Q: What does r2SCAN give for monoclinic Au7Ga3Sn (C2/m)?
A: The energy above the hull (EAH) is 109 meV atom⁻¹, the E_coh is 3.29 eV per atom, the density of states at the Fermi energy is 0.30 per eV per atom, the bare electronic specific heat coefficient γ is 7.7 mJ/(mol K²), the theoretical density is 13.35 g cm⁻³ and the E_form (SOC) is -0.041 eV per atom.

Task: estimate the r2SCAN result for orthorhombic Ba2CuGeSi2 (Fmmm).
Answer: energy above the hull (EAH) 1 meV atom⁻¹, E_coh 4.06 eV per atom, density of states at the Fermi energy 0.16 per eV per atom, bare electronic specific heat coefficient γ 2.22 mJ/(mol K²) and theoretical density 5.02 g cm⁻³

Q: What does r2SCAN give for rhombohedral LaB2C (R-3m)?
A: The energy above the hull (EAH) is 22 meV atom⁻¹, the E_coh is 6.50 eV per atom, the density of states at the Fermi energy is 0.30 per eV per atom, the bare electronic specific heat coefficient γ is 2.84 mJ/(mol K²) and the theoretical density is 5.52 g cm⁻³.

Task: estimate the r2SCAN result for orthorhombic GdNi (Cmcm).
Answer: energy above the hull (EAH) 0.0 meV atom⁻¹, E_coh 4.65 eV per atom, density of states at the Fermi energy 0.69 per eV per atom, bare electronic specific heat coefficient γ 3.24 mJ/(mol K²) and theoretical density 8.81 g cm⁻³
In experiments on it, the density is 8705 kg/m³ (CrB type, polycrystal).

Task: estimate the r2SCAN result for tetragonal LaAgGa5 (P4/mmm).
Answer: energy above the hull (EAH) 167 meV atom⁻¹, E_coh 3.26 eV per atom, density of states at the Fermi energy 0.40 per eV per atom, bare electronic specific heat coefficient γ 6.65 mJ/(mol K²) and theoretical density 6.80 g cm⁻³

Task: estimate the r2SCAN result for TiVGaC (P-6m2).
Answer: energy above the hull (EAH) 5 meV atom⁻¹, E_coh 5.67 eV per atom, density of states at the Fermi energy 0.46 per eV per atom, bare electronic specific heat coefficient γ 4.40 mJ/(mol K²) and theoretical density 5.96 g cm⁻³

Q: What does r2SCAN give for monoclinic FePd8Ag2 (C2/m)?
A: The energy above the hull (EAH) is 17 meV atom⁻¹, the E_coh is 4.02 eV per atom, the density of states at the Fermi energy is 0.63 per eV per atom, the bare electronic specific heat coefficient γ is 16.4 mJ/(mol K²) and the theoretical density is 11.2 g cm⁻³.

Q: What does r2SCAN give for hexagonal SrNi2Si (P6_3/mmc)?
A: The energy above the hull (EAH) is 13 meV atom⁻¹, the E_coh is 4.44 eV per atom, the density of states at the Fermi energy is 0.54 per eV per atom, the bare electronic specific heat coefficient γ is 5.04 mJ/(mol K²) and the theoretical density is 5.29 g cm⁻³.

Q: What does r2SCAN give for tetragonal V4MnRu3 (P4/mmm)?
A: The energy above the hull (EAH) is 53 meV atom⁻¹, the E_coh is 5.39 eV per atom, the density of states at the Fermi energy is 0.88 per eV per atom, the bare electronic specific heat coefficient γ is 16.48 mJ/(mol K²) and the theoretical density is 8.75 g cm⁻³.

Task: estimate the r2SCAN result for CaPtP (P213).
Answer: energy above the hull (EAH) 39 meV atom⁻¹, E_coh 4.97 eV per atom, density of states at the Fermi energy 0.18 per eV per atom, bare electronic specific heat coefficient γ 1.29 mJ/(mol K²), theoretical density 7.32 g cm⁻³ and E_form (SOC) -1.234 eV per atom

Q: What does r2SCAN give for rhombohedral Sc3Ni8Rh (R3m)?
A: The energy above the hull (EAH) is 34 meV atom⁻¹, the E_coh is 4.98 eV per atom, the density of states at the Fermi energy is 0.82 per eV per atom, the bare electronic specific heat coefficient γ is 23.3 mJ/(mol K²) and the theoretical density is 7.55 g cm⁻³.

Q: What does r2SCAN give for tetragonal V5Mo4Rh (P4/mmm)?
A: The energy above the hull (EAH) is 40 meV atom⁻¹, the E_coh is 5.32 eV per atom, the density of states at the Fermi energy is 0.68 per eV per atom, the bare electronic specific heat coefficient γ is 16.1 mJ/(mol K²) and the theoretical density is 8.69 g cm⁻³.

Q: What does r2SCAN give for monoclinic ZnIn6Bi (C2/m)?
A: The energy above the hull (EAH) is 86 meV atom⁻¹, the E_coh is 2.21 eV per atom, the density of states at the Fermi energy is 0.44 per eV per atom, the bare electronic specific heat coefficient γ is 8.24 mJ/(mol K²), the theoretical density is 7.65 g cm⁻³ and the E_form (SOC) is 0.058 eV per atom.

Task: estimate the r2SCAN result for monoclinic Mg8CuGa2 (C2/m).
Answer: energy above the hull (EAH) 45 meV atom⁻¹, E_coh 2.19 eV per atom, density of states at the Fermi energy 0.32 per eV per atom, bare electronic specific heat coefficient γ 8.4 mJ/(mol K²) and theoretical density 3.04 g cm⁻³

Task: estimate the r2SCAN+rVV10 result for monoclinic RhS4 (P2_1/c).
Answer: energy above the hull (EAH) 84 meV atom⁻¹, E_coh 3.93 eV per atom, density of states at the Fermi energy 0.57 per eV per atom, bare electronic specific heat coefficient γ 6.65 mJ/(mol K²) and theoretical density 4.01 g cm⁻³

Task: estimate the r2SCAN+rVV10 result for monoclinic PtIrTe4 (P2/m).
Answer: energy above the hull (EAH) 0.0 meV atom⁻¹, E_coh 4.36 eV per atom, density of states at the Fermi energy 0.24 per eV per atom, bare electronic specific heat coefficient γ 3.42 mJ/(mol K²), theoretical density 10.08 g cm⁻³ and E_form (SOC) -0.383 eV per atom

Q: What does r2SCAN give for orthorhombic MnRuAs (Pnma)?
A: The energy above the hull (EAH) is 23 meV atom⁻¹, the E_coh is 4.50 eV per atom, the density of states at the Fermi energy is 0.12 per eV per atom, the bare electronic specific heat coefficient γ is 0.84 mJ/(mol K²) and the theoretical density is 8.52 g cm⁻³.

Task: estimate the r2SCAN result for hexagonal La10Sn3Sb3 (P-62m).
Answer: energy above the hull (EAH) 8 meV atom⁻¹, E_coh 4.55 eV per atom, density of states at the Fermi energy 0.63 per eV per atom, bare electronic specific heat coefficient γ 23.8 mJ/(mol K²), theoretical density 6.44 g cm⁻³ and E_form (SOC) -1.011 eV per atom

Task: estimate the r2SCAN result for LiGdYbS3 (C2/m).
Answer: energy above the hull (EAH) 41 meV atom⁻¹, E_coh 4.91 eV per atom, density of states at the Fermi energy 0.39 per eV per atom, bare electronic specific heat coefficient γ 5.52 mJ/(mol K²), theoretical density 5.73 g cm⁻³ and E_form (SOC) -2.157 eV per atom

Task: estimate the r2SCAN result for cubic V3Mo (Fm-3m).
Answer: energy above the hull (EAH) 14 meV atom⁻¹, E_coh 4.98 eV per atom, density of states at the Fermi energy 1.31 per eV per atom, bare electronic specific heat coefficient γ 12.32 mJ/(mol K²) and theoretical density 7.42 g cm⁻³

Q: What does r2SCAN+rVV10 give for Ba3Ag2Bi4 (C2/m)?
A: The energy above the hull (EAH) is 68 meV atom⁻¹, the E_coh is 3.31 eV per atom, the density of states at the Fermi energy is 0.08 per eV per atom, the bare electronic specific heat coefficient γ is 1.80 mJ/(mol K²), the theoretical density is 7.99 g cm⁻³ and the E_form (SOC) is -0.729 eV per atom.

Task: estimate the r2SCAN result for Li3Cu2Ge2 (R-3m).
Answer: energy above the hull (EAH) 7 meV atom⁻¹, E_coh 3.18 eV per atom, density of states at the Fermi energy 0.23 per eV per atom, bare electronic specific heat coefficient γ 3.85 mJ/(mol K²) and theoretical density 5.16 g cm⁻³

Task: estimate the r2SCAN result for SrPtSn (P21/c).
Answer: energy above the hull (EAH) 0.0 meV atom⁻¹, E_coh 4.51 eV per atom, density of states at the Fermi energy 0.19 per eV per atom, bare electronic specific heat coefficient γ 1.35 mJ/(mol K²), theoretical density 8.34 g cm⁻³ and E_form (SOC) -0.907 eV per atom

Q: What does r2SCAN give for Y2Ir4InSi3 (P-4m2)?
A: The energy above the hull (EAH) is 91 meV atom⁻¹, the E_coh is 6.27 eV per atom, the density of states at the Fermi energy is 0.57 per eV per atom, the bare electronic specific heat coefficient γ is 13.4 mJ/(mol K²), the theoretical density is 10.85 g cm⁻³ and the E_form (SOC) is -0.947 eV per atom.

Q: What does r2SCAN give for monoclinic BaRhNpS3 (P2_1/m)?
A: The energy above the hull (EAH) is 84 meV atom⁻¹, the E_coh is 5.18 eV per atom, the density of states at the Fermi energy is 0.41 per eV per atom, the bare electronic specific heat coefficient γ is 5.82 mJ/(mol K²), the theoretical density is 6.27 g cm⁻³ and the E_form (SOC) is -1.740 eV per atom.

Q: What does r2SCAN give for tetragonal Sr3YZn4 (P4/mmm)?
A: The energy above the hull (EAH) is 69 meV atom⁻¹, the E_coh is 2.14 eV per atom, the density of states at the Fermi energy is 0.64 per eV per atom, the bare electronic specific heat coefficient γ is 12.16 mJ/(mol K²) and the theoretical density is 4.66 g cm⁻³.

Task: estimate the r2SCAN result for CaSc2Pd4Ga (R-3m).
Answer: energy above the hull (EAH) 99 meV atom⁻¹, E_coh 4.45 eV per atom, density of states at the Fermi energy 0.60 per eV per atom, bare electronic specific heat coefficient γ 11.36 mJ/(mol K²) and theoretical density 7.20 g cm⁻³

Task: estimate the r2SCAN result for orthorhombic Y2Cu3Al5 (Ibam).
Answer: energy above the hull (EAH) 27 meV atom⁻¹, E_coh 4.27 eV per atom, density of states at the Fermi energy 0.32 per eV per atom, bare electronic specific heat coefficient γ 7.6 mJ/(mol K²) and theoretical density 4.77 g cm⁻³

Task: estimate the r2SCAN result for tetragonal Rh4AgIn5 (P4/mmm).
Answer: energy above the hull (EAH) 58 meV atom⁻¹, E_coh 4.06 eV per atom, density of states at the Fermi energy 0.36 per eV per atom, bare electronic specific heat coefficient γ 8.6 mJ/(mol K²) and theoretical density 10.6 g cm⁻³

Q: What does r2SCAN give for PdAg4Au5 (P-1)?
A: The energy above the hull (EAH) is 13 meV atom⁻¹, the E_coh is 3.35 eV per atom, the density of states at the Fermi energy is 0.28 per eV per atom, the bare electronic specific heat coefficient γ is 6.5 mJ/(mol K²), the theoretical density is 14.78 g cm⁻³ and the E_form (SOC) is -0.083 eV per atom.

Q: What does r2SCAN give for tetragonal Fe3Rh (P4/mmm)?
A: The energy above the hull (EAH) is 12 meV atom⁻¹, the E_coh is 5.01 eV per atom, the density of states at the Fermi energy is 0.31 per eV per atom, the bare electronic specific heat coefficient γ is 2.88 mJ/(mol K²) and the theoretical density is 8.90 g cm⁻³.

Q: What does r2SCAN give for monoclinic Ti3V3Ge5 (C2/m)?
A: The energy above the hull (EAH) is 0.0 meV atom⁻¹, the E_coh is 4.91 eV per atom, the density of states at the Fermi energy is 0.43 per eV per atom, the bare electronic specific heat coefficient γ is 11.0 mJ/(mol K²) and the theoretical density is 6.74 g cm⁻³.